Simulation summary

Ba3Sc2O5F2 (I4/mmm) by r2SCAN + spin-orbit coupling => r²SCAN bandgap including SOC 4.45 eV
KIrPtGe2 (I-4m2, #119) by r²SCAN => K 3p orbital occupancy per atom 6.0, DOS-weighted average of E − E_F over occupied K 3p states -14.81 eV, Ir 5d orbital occupancy per atom 8.1, DOS-weighted average of E − E_F over occupied Ir 5d states -2.82 eV, Pt 5d orbital occupancy per atom 8.9, DOS-weighted average of E − E_F over occupied Pt 5d states -3.92 eV
I-42d ZnGeAs2(101) on I-42d ZnGeP2(101), fit 2 by r2SCAN+rVV10 with HSE06 band edges (remark: not checked against measurements) => VBO (ZnGeAs2 − ZnGeP2) 0.53 eV, CBO (ZnGeAs2 − ZnGeP2) -0.32 eV
beta-HfMo2O8 (C2/c, #15), +3% [100] uniaxial strain, lateral dimensions fixed by r²SCAN => softest optical mode frequency at q = 0 (negative if unstable) 67.98 1/cm
Cr2Rh3Ir3 (Pm), 193Ir Mössbauer spectrum by r²SCAN => average isomer shift relative to Ir metal 0.82 mm/s
Be2SnSiAs4 (I-4, #82), tin vacancy by r2SCAN with HSE06 band edges (remark: further charges may be stable) => E(0/+) - E_VBM 0.48 eV, E_CBM - E(0/+) 0.83 eV, E(2-/0) - E_VBM 1.09 eV, E_CBM - E(2-/0) 0.23 eV, E(3-/2-) - E_VBM 1.28 eV, E_CBM - E(3-/2-) 0.03 eV
Sn2TeSe (R3m, #160) by r2SCAN+rVV10 => bulk modulus B_0 39 GPa
NaRh6Si4 (P-6m2, #187) by r²SCAN => density of states at the Fermi level 0.33 per eV per atom
barite-type BaSeO4 by r²SCAN => frequency of the most intense IR-active phonon 836 1/cm, band strength A of the most intense IR absorption 486 km/mol, total infrared intensity 2395 km/mol, highest polar LO phonon frequency 948 1/cm
LaMgNiSn2 (P4/nmm, #129), (001) slab, top layer 2 Mg, then Sn by r²SCAN => work function Φ 3.79 eV
Ag2PdF6 (P-31m) by r²SCAN => Ag-site V_zz -3.03 ×10²¹ V/m², asymmetry parameter of the electric field gradient at Ag 0.00, F-site V_zz 21.0 ×10²¹ V/m², asymmetry parameter of the electric field gradient at F 0.25
arsenopyrite-type RhP2 (P21/c) by r²SCAN => elastic stiffness constant C44 106 GPa, elastic stiffness constant C55 97.5 GPa, elastic stiffness constant C66 123 GPa, elastic stiffness constant C15 18.0 GPa, elastic stiffness constant C25 -17.6 GPa, elastic stiffness constant C35 -43.2 GPa